Computed values

With r²SCAN+U, we obtain for MnVF5 (C2/c) a root-mean-square displacement of Mn along one axis at 0 K of 0.046 Å, a root-mean-square displacement of V along one axis at 0 K of 0.039 Å and a root-mean-square displacement of F along one axis at 0 K of 0.070 Å. With r2SCAN, we obtain for Cs$_2$V$_2$O$_6$·H$_2$O (Pbcm, #57) a root-mean-square displacement of Cs along one axis at 0 K of 0.052 Å, a root-mean-square displacement of V along one axis at 0 K of 0.048 Å, a root-mean-square displacement of O along one axis at 0 K of 0.077 Å and a root-mean-square displacement of H along one axis at 0 K of 0.147 Å. With r2SCAN, we obtain for RaF2 (Fm-3m) a root-mean-square displacement of Ra along one axis at 0 K of 0.033 Å and a root-mean-square displacement of F along one axis at 0 K of 0.069 Å. With r2SCAN, we obtain for NaTbS$_2$ (sodium terbium sulfide) (R$\bar{3}$m, #166) a root-mean-square displacement of Na along one axis at 0 K of 0.072 Å, a root-mean-square displacement of Tb along one axis at 0 K of 0.035 Å and a root-mean-square displacement of S along one axis at 0 K of 0.051 Å.